Q: What does DFT-PBEsol give for CoGe2(111) (Cmce) (non-spin-polarized)?
A: The work function is 4.57 eV.

Q: What does r²SCAN+rVV10 give for Ca3Sr5Te8 (R-3m)?
A: The bulk over shear modulus is 1.56, the longitudinal sound speed is 3.90 km/s, the transverse sound speed is 2.29 km/s, the mean sound speed is 2.54 km/s, the Debye temperature is 231 K and the minimum lattice thermal conductivity is 0.44 W/(m K).